ordered YSc₂Al₀.₅In₀.₅N₄ (No. 2) was studied in LDA, where its unit cell volume (16 atoms) equals 186.1 Å³ and its volume per atom equals 11.63 Å³.
RbAlTe₂ (No. 140) was studied in LDA, where its unit cell volume (16 atoms) equals 506.4 Å³ and its volume per atom equals 31.65 Å³.
Within GGA-PBE, Fe₂CoNi₅ (No. 47) is found to have a unit cell volume of 88.93 Å³ and a number of formula units Z of 1.
Ba₁₆CrV₇F₄₈ (No. 2) was studied in r2SCAN+U, where its unit cell volume (72 atoms) equals 1234 Å³ and its volume per atom equals 17.14 Å³.